Calculated properties

Q: What does r²SCAN give for Ba<sub>2</sub>Pd<sub>2</sub>SeTe in C2/m?
A: The volume of the unit cell is 661.2 Å³ and the number of formula units Z is 4.